Simulation summary

When CuNbO3F (P-1) is calculated with DFT-r2SCAN, the site magnetic moment (max.) is 0.69 Bohr magnetons, the magnetization is 0.00 T and the energy advantage of parallel spin alignment over the best alternative arrangement is -3 meV per magnetic atom.
We ran r2SCAN+rVV10 on C40H24N2Ni2O10 (P-1, No. 2) and found that its energy above the convex hull is 213 meV per atom, its atomisation energy per atom is 5.51 eV per atom and its crystal density is 1.53 g/cm³.
When the (111) face of La2NiGa6 (Fm-3m, No. 225) (10.2 Å thick film) is calculated with PBEsol+DMFT, the largest lasting magnetic moment of any d shell in the paramagnetic regime is 0.043 Bohr magnetons, the max. instantaneous d moment is 0.994 Bohr magnetons and the mass enhancement m*/m is 1.053.
Experimentally, BaCrO4 (Pnma) has a bulk modulus of 53 GPa. When hashemite (barium chromate(VI)) is calculated with DFT-r2SCAN, the incompressibility is 55 GPa.
We ran r2SCAN+U on Ba2La2Cu2Fe2O11 (P4mm, No. 99) and found that its N_5d(EF) of Ba in states/(eV·Ba atom) is 0.013, its N_5d(EF) of La in states/(eV·La atom) is 0.002, its N_4f(EF) of La in states/(eV·La atom) is 0.001, its N_3d(EF) of Cu in states/(eV·Cu atom) is 0.17, its N_3d(EF) of Fe in states/(eV·Fe atom) is 0.080 and its N_2p(EF) of O in states/(eV·O atom) is 0.080.
We ran DFT-r2SCAN on N on B's site next to N on B's site in h-BN (P63/mmc) and found that its ε(2+/1+) − Ev is 0.34 eV and its ε(1+/0) − Ev is 1.47 eV.
We ran r2SCAN+rVV10 on In2HfSe3 (P21/m, No. 11) and found that its mean atomic volume is 27 Å^3/atom.
We ran DFT-r2SCAN on Ca2AuGe (P21/m, No. 11) and found that its interband contribution to ε2 at 3 eV is 8.6 and its interband contribution to ε2 at 5 eV is 5.3.
When TiCo2Ga (Fm-3m) (+3% biaxial strain in the (001) plane) is calculated with SevenNet-l3i5 (machine-learned potential), the lowest optical phonon frequency at Γ (imaginary shown as negative) is 130.4 cm-1.
When the (100) face of Cs2DyCl5 (Pnma, No. 62) (terminated by 2 Cl, with Cs, Cl, Dy and Cs beneath) is calculated with r2SCAN+rVV10, the surface formation energy is 0.2 J m-2.
When Pb9Ti5O28 (P-1, No. 2) is calculated with r2SCAN+U+rVV10, the E_compound − E_competing phases is 25 meV per atom.
We ran DFT-r2SCAN on Zr2Pd3Cu (P4mm, No. 99) and found that its heat of formation is -0.7 eV per atom.